Simulation summary

Ni<sub>13</sub>Al<sub>2</sub> (space group P-1, no. 2); r2SCAN meta-GGA; C<sub>24</sub> -39.9 GPa; C<sub>25</sub> 4.8 GPa; C<sub>26</sub> 0.3 GPa; C<sub>34</sub> 29.9 GPa; C<sub>35</sub> 33.8 GPa; C<sub>36</sub> -11.7 GPa
Nb12VSn3 (space group Pmmm); r2SCAN meta-GGA; C<sub>11</sub> 293 GPa; C<sub>12</sub> 108 GPa; C<sub>13</sub> 114 GPa; C<sub>22</sub> 286 GPa; C<sub>23</sub> 121 GPa; C<sub>33</sub> 278 GPa
KScF4 (space group C2/m); r2SCAN meta-GGA; C<sub>46</sub> -1.8 GPa
Ni19Ge12 (space group C2); r2SCAN meta-GGA; C<sub>44</sub> 52.8 GPa; C<sub>55</sub> 56.4 GPa; C<sub>66</sub> 57.8 GPa; C<sub>15</sub> -9.1 GPa; C<sub>25</sub> -1.8 GPa; C<sub>35</sub> -9.3 GPa
UAl2 (space group Fd-3m); r2SCAN meta-GGA; C<sub>11</sub> 177 GPa; C<sub>12</sub> 33.4 GPa; C<sub>44</sub> 11.0 GPa; vs experiment: C11 = 170 GPa, C12 = 39.2 GPa (cubic, single crystal, 298 K, ultrasonic pulse-echo), C44 = 54.8 GPa (cubic, single crystal, 298 K, ultrasonic pulse-echo)
HF (space group Cmcm); r2SCAN+rVV10; C<sub>44</sub> 8.9 GPa; C<sub>55</sub> 4.4 GPa; C<sub>66</sub> 6.7 GPa
C<sub>12</sub>H<sub>10</sub>Cd<sub>2</sub>N<sub>16</sub> (space group P-1, no. 2); r2SCAN+rVV10; C<sub>24</sub> -3.1 GPa; C<sub>25</sub> -1.0 GPa; C<sub>26</sub> 0.8 GPa; C<sub>34</sub> 1.6 GPa; C<sub>35</sub> -5.3 GPa; C<sub>36</sub> 0.6 GPa
C<sub>10</sub>H<sub>22</sub>Cl<sub>2</sub>CuN<sub>2</sub> (space group C2, no. 5); r2SCAN+rVV10; C<sub>44</sub> 0.1 GPa; C<sub>55</sub> 10.5 GPa; C<sub>66</sub> 3.6 GPa; C<sub>15</sub> 3.3 GPa; C<sub>25</sub> -2.7 GPa; C<sub>35</sub> 1.9 GPa
Ca<sub>2</sub>SiO<sub>4</sub> (space group C2/c, no. 15); r2SCAN meta-GGA; C<sub>11</sub> 219 GPa; C<sub>12</sub> 64.0 GPa; C<sub>13</sub> 46.8 GPa; C<sub>22</sub> 107 GPa; C<sub>23</sub> 23.0 GPa; C<sub>33</sub> 147 GPa
C<sub>22</sub>H<sub>23</sub>ClN<sub>2</sub>O<sub>3</sub> (space group P1, no. 1); r2SCAN+rVV10; C<sub>44</sub> 11.1 GPa; C<sub>55</sub> 7.3 GPa; C<sub>66</sub> 4.4 GPa; C<sub>14</sub> -1.1 GPa; C<sub>15</sub> 0.8 GPa; C<sub>16</sub> 0.0 GPa
ordered Ta<sub>0.8</sub>Nb<sub>0.2</sub>Ir (space group P4/mmm, no. 123); r2SCAN meta-GGA; C<sub>11</sub> 465 GPa; C<sub>12</sub> 176 GPa; C<sub>13</sub> 212 GPa; C<sub>33</sub> 498 GPa; C<sub>44</sub> 141 GPa; C<sub>66</sub> 54.0 GPa
Rb<sub>3</sub>NaBe<sub>2</sub>F<sub>8</sub> (space group P-3m1, no. 164); r2SCAN meta-GGA; C<sub>11</sub> 70.5 GPa; C<sub>12</sub> 24.5 GPa; C<sub>13</sub> 16.7 GPa; C<sub>33</sub> 78.2 GPa; C<sub>44</sub> 15.3 GPa; C<sub>14</sub> -4.4 GPa